When AlCu₂InS₃Se (#1) is calculated with PET-OMAD-S+D3(BJ) (machine-learned potential), the unit cell volume is 156.1 Å³, the number of formula units Z is 1 and the volume per atom is 19.51 Å³. We ran r²SCAN on thorium disulfide (#189) and found that its cell volume V is 202.2 Å³ and its number of atoms in the cell is 9.